* Sc<sub>2</sub>IrGa (No. 225): DFT-PBEsol lowest optical phonon frequency at Γ (imaginary shown as negative) 84.27 cm^-1, mean linear expansion coefficient α at 300 K 12.10 10⁻⁶/K, Grüneisen parameter at 300 K 2.064, Cp (300 K) 97.32 J/(mol K), absolute entropy at 298.15 K 147.00 J/(mol K)
* La4GeSiSe2 (Imma): r2SCAN+rVV10 energy above the hull (EAH) 43 meV per atom, crystal binding energy relative to isolated atoms 5.51 eV atom⁻¹, total density of states (TDOS) at E<sub>F</sub> 0.15 per eV per atom, γ<sub>band</sub> 2.80 mJ/(mol K²), mass per unit volume 5.70 g/cm^3